DFT (r2SCAN) predicts that Mg2Cu (No. 70) has a ħω_ph at 50% of cumulative ρ(77 K) of 15 meV. DFT (r2SCAN) predicts that Heusler ScCu2Ga (No. 225) has a ħω_ph at 50% of cumulative ρ(77 K) of 8.8 meV. DFT (r2SCAN) predicts that Pd2As (Cmc21) has a ħω_ph at 50% of cumulative ρ(77 K) of 4.8 meV. DFT (r2SCAN) predicts that Sc4RhGa12 (No. 229) has a ħω_ph at 50% of cumulative ρ(77 K) of 15 meV. DFT (r2SCAN) predicts that Pd5Al3 (No. 55) has a ħω_ph at 50% of cumulative ρ(77 K) of 12 meV. PBEsol+SOC gives SrAu2Ga2 (No. 129) a ħω_ph at 50% of cumulative ρ(77 K) of 4.7 meV. DFT (r2SCAN) predicts that Tb2Au2In (No. 127) has a ħω_ph at 50% of cumulative ρ(77 K) of 6.3 meV. DFT (r2SCAN) predicts that tetragonal molybdenum digermanide has a ħω_ph at 50% of cumulative ρ(77 K) of 23 meV. DFT (r2SCAN) predicts that Zr3Ga5 (Cmcm) has a ħω_ph at 50% of cumulative ρ(77 K) of 14 meV. DFT (r2SCAN) gives Li2In (No. 63) a ħω_ph at 50% of cumulative ρ(77 K) of 7.5 meV. PBEsol+SOC predicts that HfNb15 (No. 221) has a ħω_ph at 50% of cumulative ρ(77 K) of 13 meV. DFT (r2SCAN) predicts that Cu2Cd Laves phase (P63/mmc) has a ħω_ph at 50% of cumulative ρ(77 K) of 11 meV. DFT (r2SCAN) predicts that La2Ir2Cu (Immm) has a ħω_ph at 50% of cumulative ρ(77 K) of 7.2 meV.